DFT (r2SCAN) run on AuSbO4 (Cc) finished: mean vibrational wavenumber of the Au sublattice = 158 cm-1, mean vibrational wavenumber of the Sb sublattice = 222 cm-1, mean vibrational wavenumber of the O sublattice = 453 cm-1
r2SCAN+rVV10 run on As29S71 glass (at.%) (remark: a learned potential made the glass; this method failed its lab check; its conductivities tend to be low) finished: Allen-Feldman thermal conductivity at 300 K = 0.174 W/(m K), D_th at 300 K = 0.125 mm²/s